a-CaMgSi₂O₆, Cu atom occupying a Mg site, mean value for the sites sampled
functional: r²SCAN
remark: the same calculation in HSE06 failed its lab check; a learned potential made the glass
(+/0) thermodynamic transition level above the valence band edge: -0.14 eV
(0/−) thermodynamic transition level above the valence band edge: 2.21 eV